Computed values

Cd2SiO4 (Fddd), at 300 K | r²SCAN | κ$_{lat}$ (a axis) 3.2 W m⁻¹ K⁻¹ | lattice thermal conductivity along [010] 3.4 W m⁻¹ K⁻¹ | κ$_{ph}$ ∥ c 4.7 W m⁻¹ K⁻¹
Fe$_2$OF$_3$ (Cmcm) | r2SCAN+U | E_above_hull 46 meV atom⁻¹ | density 4.42 g/cm³
PbMn$_2$I$_8$ (lead manganese iodide) (C2/m) | r2SCAN+U+rVV10 | ΔE$_f$ -0.5 eV atom⁻¹
AuCrSe$_4$ (gold chromium selenide) (P2/m), absolute temperature 600 K | r²SCAN | median phonon mean free path for heat conduction 29 nm | median group velocity of heat-carrying phonons 1.8 km/s | median lifetime of heat-carrying phonons 16 ps
cubic aluminum phosphide (100) on a monoclinic aluminum niobate (001) substrate | r2SCAN+rVV10 | ideal work of separation 0.876 J/m² | minimum distance across the interface d$_{min}$ 1.83 Å | interface dipole Δ 1.85 eV
Si$_{0.63}$Al$_{0.37}$O$_x$N$_y$ glass (N/(N+O) = 0.17) | r2SCAN with HSE06's shift (remark: a learned potential made the glass) | theoretical E$_g$ (Tauc) 5.792 eV | refractive index n at λ = 633 nm 1.621
FeAl$_6$Ge$_2$ (iron aluminum germanide) (P-62m) | r²SCAN | bulk modulus B$_0$ 93 GPa
CuAgLa$_2$O$_2$S$_2$ (P-4m2), electrons in the conduction band | r2SCAN + spin-orbit coupling | maximum S²σ/τ at 300 K 2.5 ×10¹⁰ W/(m K² s) | maximum S²σ/τ at 600 K 6.3 ×10¹⁰ W/(m K² s) | maximum S²σ/τ at 900 K 10 ×10¹⁰ W/(m K² s)
Ge$_7$Si$_2$C$_3$ (Cm), neutral vacancy on the Si sublattice (site 2 of 2), cell size N$_{atoms}$ = 36 | HSE06 | electronic DOS in a window of about ±0.4 eV centered on the Fermi energy 0.109 states/eV per atom
RbNa$_2$Ce$_3$S$_6$ (rubidium sodium cerium sulfide) (C2/m) | PBEsol | density 4.011 g/cm³ | ⟨d$_{NN}$⟩ 2.851 Å | lattice parameter a 7.142 Å | unit-cell parameter b 12.36 Å | lattice constant c 7.378 Å | β (conventional cell) 108.9 °
alpha-nitrogen (N), under 3 GPa | MACE-MPA-0+D3(BJ) (machine-learned potential) (remark: doubtful: the result may have an error that comes from the set-up or the analysis) | lowest optical-branch frequency at the BZ center (negative for an imaginary mode) 61.23 cm-1
CsYC$_2$O$_6$ (C2/c) | r²SCAN | m$_e$* (DOS) 1.2 mₑ | N$_C$ (300 K) 3.5e+19 cm^-3 | energy separation to the next conduction band 0.22 eV | effective hole mass 3.5 mₑ | m$_{dh}$* 5.2 mₑ | effective DOS N$_v$ (T = 300 K) 3e+20 cm^-3
NaAl$_2$Br$_8$ (sodium aluminum bromide) (C2/m) | r2SCAN+rVV10 | cohesive energy E$_c$ 3.04 eV atom⁻¹ | density 3.41 g/cm³
CuBaSF (P4/nmm) | r²SCAN | bulk modulus B$_0$ 67 GPa
KLiThTe$_3$ (potassium lithium thorium telluride) (P2$_1$/m) | r2SCAN+rVV10 | NN Li–Te separation 2.77 Å | NN Th–Te separation 3.04 Å | NN K–Te separation 3.59 Å
C$_4$H$_4$Li$_2$O$_6$ (C2) | r2SCAN+rVV10 shifted to the HSE06 gap | refractive index along the a axis at 589 nm 1.49 | RI (λ = 589 nm, ⊥ ab plane) 1.60 | n$_b$(589 nm) 1.69
Ni$_2$RhSb (nickel rhodium antimonide) (I-4m2) | r²SCAN | imaginary dielectric function ε$_2$ (interband only) at 0.5 eV 63 | imaginary dielectric function ε$_2$ (interband only) at 0.75 eV 37 | imaginary dielectric function ε$_2$ (interband only) at 1 eV 35 | imaginary dielectric function ε$_2$ (interband only) at 1.25 eV 32 | imaginary dielectric function ε$_2$ (interband only) at 1.5 eV 27 | imaginary dielectric function ε$_2$ (interband only) at 2 eV 18
intermetallic TiFe$_3$Co$_4$ (Pmmm) | r²SCAN | unscreened Drude plasma frequency ħω_p 4.07 eV | minimum unscreened ħω_p over polarizations 3.49 eV | lowest volume plasmon energy E$_p$ 15.98 eV | solar absorptance of an opaque sample 42 % | daylight transmission at 10 nm thickness 16 % | width of the energy range where the principal components of Re ε differ in sign 0.00 eV
Cd2ZnSe3 (Imm2), Se on Zn's site | HSE06 (remark: further charges may be stable) | double donor level (+2/+1) above E$_v$ 0.27 eV | double donor level (+2/+1) below E$_c$ 1.44 eV | donor level (+1/0) above E$_v$ 0.50 eV | donor level (+1/0) below E$_c$ 1.21 eV | transition level (0/−2) above E$_v$ 1.70 eV | transition level (0/−2) below E$_c$ 0.01 eV
intermetallic CoAl$_2$(100) slab (Fd-3m), spin-unpolarized | r²SCAN | surface energy γ 1.9 J/m²
La$_{10}$MgTi$_7$O$_{30}$ (lanthanum magnesium titanium oxide) (P3) | r²SCAN | theoretical direct gap E$_g$^dir 2.81 eV
ferruccite (NaBF4) (Cmcm), holes | r2SCAN + spin-orbit coupling (remark: The holes are so heavy that they may hop rather than move in bands, which the calculation assumes) | thermoelectric power at 300 K and a carrier density of 1e+18 cm⁻³ 826 uV/K | thermoelectric power at 300 K and a carrier density of 1e+19 cm⁻³ 627 uV/K | thermoelectric power at 300 K and a carrier density of 1e+20 cm⁻³ 430 uV/K | thermoelectric power at 300 K and a carrier density of 1e+21 cm⁻³ 238 uV/K
Hf$_2$FePdSb$_2$ (hafnium iron palladium antimonide) (I-42d), 57Fe Mössbauer effect | r²SCAN | Fe isomer shift δ (vs. α-Fe) 0.17 mm/s | Mössbauer quadrupole splitting of iron 0.07 mm/s | electric field gradient (EFG) V$_{zz}$ at iron nuclei 0.40 ×10²¹ V/m² | (V$_{xx}$ − V$_{yy}$)/V$_{zz}$ at the Fe site 0.00
Sr2MgAu3As4 (P-4m2) | r²SCAN | mean Sr Bader volume 19.4 Å^3 | mean Mg Bader volume 6.7 Å^3 | mean Au Bader volume 25.5 Å^3 | mean As Bader volume 25.4 Å^3